First-principles data

At the DFT (r2SCAN) level, Mg2NbN3 (space group C2/c, no. 15) shows a c_v at 298 K of 0.585 J g⁻¹ K⁻¹.
At the DFT (r2SCAN) level, scheelite-type LiBiF4 shows a c_v at 298 K of 0.447 J g⁻¹ K⁻¹.
At the r2SCAN+rVV10 level, Bi2MgSe4 (space group R-3m, no. 166) shows a c_v at 298 K of 0.223 J g⁻¹ K⁻¹.
According to DFT (r2SCAN), KNaTeO3·3H2O (space group P31c) has a c_v at 298 K of 0.761 J g⁻¹ K⁻¹.
According to DFT (r2SCAN), Cs2NaVO4 (space group P21/m, no. 11) has a c_v at 298 K of 0.405 J g⁻¹ K⁻¹.
According to DFT (r2SCAN), InGaAl2O6 (space group C2/c, no. 15) has a c_v at 298 K of 0.521 J g⁻¹ K⁻¹.
According to r2SCAN+rVV10, Ba2HfS4 (space group I4/mmm, no. 139) has a c_v at 298 K of 0.281 J g⁻¹ K⁻¹.
According to DFT (r2SCAN), Sr2LaCu2GaO7 (space group Ima2, no. 46) has a c_v at 298 K of 0.434 J g⁻¹ K⁻¹.
At the r2SCAN+rVV10 level, Ga2Te2Se (space group Cc, no. 9) shows a c_v at 298 K of 0.252 J g⁻¹ K⁻¹.
According to DFT (r2SCAN), HfSi2O6 (space group C2/c, no. 15) has a c_v at 298 K of 0.435 J g⁻¹ K⁻¹.
According to DFT (r2SCAN), RuIrF6 (space group P312, no. 149) has a c_v at 298 K of 0.393 J g⁻¹ K⁻¹.
At the r2SCAN+U level, CuZnCoF6 (space group C2/c) shows a c_v at 298 K of 0.639 J g⁻¹ K⁻¹.
According to DFT (r2SCAN), NaBaP3O6N3H3 (space group C2/m, no. 12) has a c_v at 298 K of 0.622 J g⁻¹ K⁻¹.
At the r2SCAN+U level, Rb2CrF6 (space group Fm-3m, no. 225) shows a c_v at 298 K of 0.571 J g⁻¹ K⁻¹.
According to r2SCAN+rVV10, Cd8Te7Se (space group F-43m) has a c_v at 298 K of 0.208 J g⁻¹ K⁻¹.
According to r2SCAN+rVV10, C5H10N2O (space group Cc) has a c_v at 298 K of 1.36 J g⁻¹ K⁻¹.
At the r2SCAN+U level, InTiF6 (space group P-1, no. 2) shows a c_v at 298 K of 0.608 J g⁻¹ K⁻¹.
According to r2SCAN+rVV10, BaSn2S5 (space group Pccn) has a c_v at 298 K of 0.342 J g⁻¹ K⁻¹.
According to r2SCAN+U+rVV10, CdI2-type nickel(IV) oxide has a c_v at 298 K of 0.529 J g⁻¹ K⁻¹.
At the DFT (r2SCAN) level, BiMgO(PO4) (space group P21/c, no. 14) shows a c_v at 298 K of 0.405 J g⁻¹ K⁻¹.
According to r2SCAN+rVV10, RuC4O4F6 (space group P-1, no. 2) has a c_v at 298 K of 0.680 J g⁻¹ K⁻¹.
At the r2SCAN+rVV10 level, CsVS2 (space group C2/c) shows a c_v at 298 K of 0.359 J g⁻¹ K⁻¹.
According to r2SCAN+rVV10, RbTbS2 (space group R-3m, no. 166) has a c_v at 298 K of 0.305 J g⁻¹ K⁻¹.
According to r2SCAN+rVV10, ordered CdTe0.25Se0.75 (space group Pmm2, no. 25) has a c_v at 298 K of 0.237 J g⁻¹ K⁻¹.
According to r2SCAN+U, SrV10O15 (space group Cmce, no. 64) has a c_v at 298 K of 0.583 J g⁻¹ K⁻¹.
At the DFT (r2SCAN) level, indium tellurate (In2TeO6) (space group Pnnm, no. 58) shows a c_v at 298 K of 0.369 J g⁻¹ K⁻¹.
At the r2SCAN+rVV10 level, Sr4SnTe5 (space group I4, no. 79) shows a c_v at 298 K of 0.221 J g⁻¹ K⁻¹.
At the DFT (r2SCAN) level, tantalum(V) oxide (Ta2O5) (space group Pmmn, no. 59) shows a c_v at 298 K of 0.299 J g⁻¹ K⁻¹.